First-principles data

Crystal  Space group  Theory  Result
Ta5As6  P63/mcm  SevenNet-0 (machine-learned potential)  unit cell volume (Z = 2) 398.3 Å³; volume per atom 18.10 Å³
monoclinic Tb<sub>2</sub>Fe<sub>2</sub>Si<sub>2</sub>C  C2/m, no. 12  DFT-r2SCAN  unit cell volume 220.6 Å³; number of atoms in the cell 14
CuMoO4-III  P-1  r2SCAN+U+rVV10  cell volume V 131.4 Å³; number of formula units Z 2
trigonal In<sub>2</sub>GaSb<sub>3</sub>  P3m1, no. 156  DFT-HSE06  cell volume (Z = 2) 395.3 Å³; volume per atom 32.94 Å³
rhombohedral Ba<sub>2</sub>BiTaO<sub>6</sub>  R-3, no. 148  DFT-r2SCAN  cell volume (hexagonal axes) 474.2 Å³; number of formula units Z 3
KNa2Cl3  P-3m1  DFT-HSE06  conventional cell volume (6 atoms) 152.4 Å³; volume per atom 25.40 Å³
monoclinic Mn<sub>2</sub>O<sub>3</sub>  C2/c, no. 15  r2SCAN+U  cell volume V 207.6 Å³; number of formula units Z 4
tetragonal CaIn  I4/mmm, no. 139  PET-OMat-S (machine-learned potential)  volume of the unit cell (16 atoms) 459.2 Å³
CaWO4  I41/a  DFT-PBE  unit cell volume (24 atoms) 323.8 Å³
MnFe2SiGe  P2/m  DFT-PBEsol  cell volume (20 atoms) 245.5 Å³
Ge2C3Si3  P3m1  GFN1-xTB (tight binding)  unit cell volume 118.1 Å³; number of atoms in the cell 8
layered LiRhO<sub>2</sub>  -  DFT-r2SCAN  volume of the unit cell (hexagonal axes) 112.8 Å³; number of atoms in the cell 12